We ran r²SCAN+U+rVV10 on CsTi2Cl7 [P21/m] (at 600 K) and found that its frequency at 50% cumulative lattice thermal conductivity is 32 cm^-1 and its frequency at 90% cumulative lattice thermal conductivity is 295 cm^-1.